With Meep, on r2SCAN, we obtain for Na5 Pd2 Tl5 [R3̄m, #166] a polarization contrast ratio of the wire grid at a wavelength of 365 nm of 17.7 dB and a WGP transmittance T at λ = 365 nm of 62 %.